Simulation summary

TbVO4 in I41/amd by HSEsol → unit cell volume 313.7 Å³, number of formula units Z 4